Simulation summary

FrRb2Au3Sb2 (space group R-3m)
functional: r²SCAN+rVV10
Cv (T = 50 K): 137.6 J/(mol K)
Cv (T = 100 K): 176.0 J/(mol K)
Cv (T = 200 K): 192.8 J/(mol K)
Cv (T = 298 K): 196.8 J/(mol K)
Cv (T = 600 K): 198.4 J/(mol K)
Cv (T = 1000 K): 199.2 J/(mol K)

UH12C8O6 (space group P-1)
functional: r²SCAN+rVV10
Cv (T = 50 K): 54 J/(mol K)
Cv (T = 100 K): 124 J/(mol K)
Cv (T = 200 K): 200 J/(mol K)
Cv (T = 298 K): 262 J/(mol K)
Cv (T = 600 K): 418 J/(mol K)
Cv (T = 1000 K): 526 J/(mol K)

cadmium hexacyanoosmate(II) (Cd2Os(CN)6) (space group P-31m)
functional: r2SCAN
Cv (T = 50 K): 61 J/(mol K)
Cv (T = 100 K): 126 J/(mol K)
Cv (T = 200 K): 214 J/(mol K)
Cv (T = 298 K): 261 J/(mol K)
Cv (T = 600 K): 314 J/(mol K)
Cv (T = 1000 K): 342 J/(mol K)

CrAsTe (space group Pca21)
functional: r2SCAN
Cv (T = 50 K): 20.7 J/(mol K)
Cv (T = 100 K): 47.1 J/(mol K)
Cv (T = 200 K): 65.7 J/(mol K)
Cv (T = 298 K): 70.5 J/(mol K)
Cv (T = 600 K): 73.8 J/(mol K)
Cv (T = 1000 K): 74.4 J/(mol K)

FeGeO3 clinopyroxene (space group C2/c)
functional: r²SCAN+U
Cv (T = 50 K): 12.0 J/(mol K)
Cv (T = 100 K): 38.0 J/(mol K)
Cv (T = 200 K): 74.0 J/(mol K)
Cv (T = 298 K): 93.0 J/(mol K)
Cv (T = 600 K): 114.5 J/(mol K)
Cv (T = 1000 K): 120.5 J/(mol K)

Ga5As3S3 (space group Pmm2)
functional: r2SCAN
Cv (T = 50 K): 69 J/(mol K)
Cv (T = 100 K): 150 J/(mol K)
Cv (T = 200 K): 226 J/(mol K)
Cv (T = 298 K): 250 J/(mol K)
Cv (T = 600 K): 268 J/(mol K)
Cv (T = 1000 K): 272 J/(mol K)

cesium tetrachlorocuprate (Cs2CuCl4) (space group Pnma)
functional: r²SCAN+rVV10
Cv (T = 50 K): 93.1 J/(mol K)
Cv (T = 100 K): 133.7 J/(mol K)
Cv (T = 200 K): 160.3 J/(mol K)
Cv (T = 298 K): 167.3 J/(mol K)
Cv (T = 600 K): 172.9 J/(mol K)
Cv (T = 1000 K): 173.6 J/(mol K)

InGaS3 (space group Cmc21)
functional: r²SCAN+rVV10
Cv (T = 50 K): 30.0 J/(mol K)
Cv (T = 100 K): 64.5 J/(mol K)
Cv (T = 200 K): 100.5 J/(mol K)
Cv (T = 298 K): 112.5 J/(mol K)
Cv (T = 600 K): 121.5 J/(mol K)
Cv (T = 1000 K): 123.5 J/(mol K)

Sr3Al2MoO9 (space group P-3m1)
functional: r2SCAN
Cv (T = 50 K): 38 J/(mol K)
Cv (T = 100 K): 114 J/(mol K)
Cv (T = 200 K): 225 J/(mol K)
Cv (T = 298 K): 284 J/(mol K)
Cv (T = 600 K): 346 J/(mol K)
Cv (T = 1000 K): 363 J/(mol K)

MgPtSi (space group Pnma)
functional: r2SCAN
Cv (T = 50 K): 19.5 J/(mol K)
Cv (T = 100 K): 40.5 J/(mol K)
Cv (T = 200 K): 60.9 J/(mol K)
Cv (T = 298 K): 67.8 J/(mol K)
Cv (T = 600 K): 72.9 J/(mol K)
Cv (T = 1000 K): 74.1 J/(mol K)

CdBeO2 (space group Pna21)
functional: r2SCAN
Cv (T = 50 K): 13.2 J/(mol K)
Cv (T = 100 K): 26.4 J/(mol K)
Cv (T = 200 K): 51.6 J/(mol K)
Cv (T = 298 K): 69.6 J/(mol K)
Cv (T = 600 K): 90.0 J/(mol K)
Cv (T = 1000 K): 96.0 J/(mol K)

Eu4As2O (space group I4/mmm)
functional: r²SCAN+rVV10
Cv (T = 50 K): 88.9 J/(mol K)
Cv (T = 100 K): 134.4 J/(mol K)
Cv (T = 200 K): 159.6 J/(mol K)
Cv (T = 298 K): 166.6 J/(mol K)
Cv (T = 600 K): 172.2 J/(mol K)
Cv (T = 1000 K): 173.6 J/(mol K)

manganese thiogallate (MnGa2S4) (space group P-42m)
functional: r2SCAN
Cv (T = 50 K): 38.5 J/(mol K)
Cv (T = 100 K): 85.4 J/(mol K)
Cv (T = 200 K): 137.9 J/(mol K)
Cv (T = 298 K): 156.1 J/(mol K)
Cv (T = 600 K): 169.4 J/(mol K)
Cv (T = 1000 K): 172.9 J/(mol K)

Mn2WSe4 (space group P1)
functional: r2SCAN
Cv (T = 50 K): 52.5 J/(mol K)
Cv (T = 100 K): 113.4 J/(mol K)
Cv (T = 200 K): 154.0 J/(mol K)
Cv (T = 298 K): 165.2 J/(mol K)
Cv (T = 600 K): 172.2 J/(mol K)
Cv (T = 1000 K): 173.6 J/(mol K)

kotulskite (PdTe) (space group P63/mmc)
functional: r2SCAN
Cv (T = 50 K): 26.8 J/(mol K)
Cv (T = 100 K): 41.6 J/(mol K)
Cv (T = 200 K): 47.6 J/(mol K)
Cv (T = 298 K): 48.8 J/(mol K)
Cv (T = 600 K): 49.6 J/(mol K)
Cv (T = 1000 K): 49.8 J/(mol K)
lab value: heat capacity = 12.23 cal/(mol K) (298 K)

cesium chromate (Cs2CrO4) (space group Pnma)
functional: r2SCAN
Cv (T = 50 K): 65.1 J/(mol K)
Cv (T = 100 K): 93.8 J/(mol K)
Cv (T = 200 K): 121.8 J/(mol K)
Cv (T = 298 K): 137.9 J/(mol K)
Cv (T = 600 K): 161.0 J/(mol K)
Cv (T = 1000 K): 168.7 J/(mol K)

Hg1201 (Ba2CuHgO4) (space group P4/mmm)
functional: r2SCAN
Cv (T = 50 K): 55.2 J/(mol K)
Cv (T = 100 K): 105.6 J/(mol K)
Cv (T = 200 K): 153.6 J/(mol K)
Cv (T = 298 K): 173.6 J/(mol K)
Cv (T = 600 K): 192.0 J/(mol K)
Cv (T = 1000 K): 196.8 J/(mol K)

Cs2AgNbS4 (space group Fddd)
functional: r²SCAN+rVV10
Cv (T = 50 K): 87.2 J/(mol K)
Cv (T = 100 K): 132.8 J/(mol K)
Cv (T = 200 K): 170.4 J/(mol K)
Cv (T = 298 K): 184.8 J/(mol K)
Cv (T = 600 K): 195.2 J/(mol K)
Cv (T = 1000 K): 198.4 J/(mol K)

La3Si2O8F (space group C2/c)
functional: r2SCAN
Cv (T = 50 K): 49 J/(mol K)
Cv (T = 100 K): 122 J/(mol K)
Cv (T = 200 K): 209 J/(mol K)
Cv (T = 298 K): 256 J/(mol K)
Cv (T = 600 K): 316 J/(mol K)
Cv (T = 1000 K): 336 J/(mol K)

BaAl2(P2O7)2 (space group P-1)
functional: r2SCAN
Cv (T = 50 K): 38 J/(mol K)
Cv (T = 100 K): 111 J/(mol K)
Cv (T = 200 K): 239 J/(mol K)
Cv (T = 298 K): 323 J/(mol K)
Cv (T = 600 K): 443 J/(mol K)
Cv (T = 1000 K): 489 J/(mol K)

CaSc2MoO6 (space group P1)
functional: r²SCAN+U
Cv (T = 50 K): 18 J/(mol K)
Cv (T = 100 K): 67 J/(mol K)
Cv (T = 200 K): 151 J/(mol K)
Cv (T = 298 K): 193 J/(mol K)
Cv (T = 600 K): 233 J/(mol K)
Cv (T = 1000 K): 243 J/(mol K)

Cu3Sn (space group P63/mmc)
functional: r2SCAN
Cv (T = 50 K): 37.6 J/(mol K)
Cv (T = 100 K): 73.6 J/(mol K)
Cv (T = 200 K): 92.0 J/(mol K)
Cv (T = 298 K): 96.0 J/(mol K)
Cv (T = 600 K): 98.8 J/(mol K)
Cv (T = 1000 K): 99.6 J/(mol K)
lab value: Cu3Sn (phase not stated): heat capacity = 101 J/(mol K) (298 K)

KPt2S3 (space group R-3m)
functional: r2SCAN
Cv (T = 50 K): 42.6 J/(mol K)
Cv (T = 100 K): 79.8 J/(mol K)
Cv (T = 200 K): 120.6 J/(mol K)
Cv (T = 298 K): 135.0 J/(mol K)
Cv (T = 600 K): 145.8 J/(mol K)
Cv (T = 1000 K): 148.2 J/(mol K)

Ba3Sc2TeO9 (space group P63mc)
functional: r2SCAN
Cv (T = 50 K): 70 J/(mol K)
Cv (T = 100 K): 150 J/(mol K)
Cv (T = 200 K): 250 J/(mol K)
Cv (T = 298 K): 300 J/(mol K)
Cv (T = 600 K): 351 J/(mol K)
Cv (T = 1000 K): 366 J/(mol K)

alpha-gallium oxyhydroxide (GaO(OH)) (space group Pnma)
functional: r2SCAN
Cv (T = 50 K): 4.8 J/(mol K)
Cv (T = 100 K): 18.4 J/(mol K)
Cv (T = 200 K): 43.6 J/(mol K)
Cv (T = 298 K): 58.8 J/(mol K)
Cv (T = 600 K): 79.2 J/(mol K)
Cv (T = 1000 K): 88.4 J/(mol K)

B20 nickel monosilicide (NiSi) (space group P213)
functional: r2SCAN
Cv (T = 50 K): 7.2 J/(mol K)
Cv (T = 100 K): 22.8 J/(mol K)
Cv (T = 200 K): 38.8 J/(mol K)
Cv (T = 298 K): 44.2 J/(mol K)
Cv (T = 600 K): 48.4 J/(mol K)
Cv (T = 1000 K): 49.4 J/(mol K)
lab value: NiSi (Pnma): heat capacity = 46.3 J/(mol K) (290 to 373 K)

barium chlorovanadate apatite (Ba5V3O12Cl)
functional: r2SCAN
Cv (T = 50 K): 124 J/(mol K)
Cv (T = 100 K): 244 J/(mol K)
Cv (T = 200 K): 357 J/(mol K)
Cv (T = 298 K): 416 J/(mol K)
Cv (T = 600 K): 485 J/(mol K)
Cv (T = 1000 K): 508 J/(mol K)

InCrCl6 (space group C2)
functional: r²SCAN+U+rVV10
Cv (T = 50 K): 52.0 J/(mol K)
Cv (T = 100 K): 112.0 J/(mol K)
Cv (T = 200 K): 166.4 J/(mol K)
Cv (T = 298 K): 183.2 J/(mol K)
Cv (T = 600 K): 195.2 J/(mol K)
Cv (T = 1000 K): 197.6 J/(mol K)

Co3Ni4 (space group I4/mmm)
functional: r2SCAN
Cv (T = 50 K): 23.1 J/(mol K)
Cv (T = 100 K): 88.9 J/(mol K)
Cv (T = 200 K): 144.9 J/(mol K)
Cv (T = 298 K): 160.3 J/(mol K)
Cv (T = 600 K): 170.8 J/(mol K)
Cv (T = 1000 K): 172.9 J/(mol K)

Na2BSO4F3 (space group P-1)
functional: r2SCAN
Cv (T = 50 K): 43 J/(mol K)
Cv (T = 100 K): 94 J/(mol K)
Cv (T = 200 K): 151 J/(mol K)
Cv (T = 298 K): 185 J/(mol K)
Cv (T = 600 K): 238 J/(mol K)
Cv (T = 1000 K): 260 J/(mol K)

Ba3Co(CN)3 (space group P63/m)
functional: r2SCAN
Cv (T = 50 K): 63 J/(mol K)
Cv (T = 100 K): 113 J/(mol K)
Cv (T = 200 K): 161 J/(mol K)
Cv (T = 298 K): 187 J/(mol K)
Cv (T = 600 K): 220 J/(mol K)
Cv (T = 1000 K): 236 J/(mol K)

copper tetracyanonickelate (CuNi(CN)4) (space group Cmcm)
functional: r²SCAN+rVV10
Cv (T = 50 K): 39 J/(mol K)
Cv (T = 100 K): 81 J/(mol K)
Cv (T = 200 K): 144 J/(mol K)
Cv (T = 298 K): 175 J/(mol K)
Cv (T = 600 K): 209 J/(mol K)
Cv (T = 1000 K): 227 J/(mol K)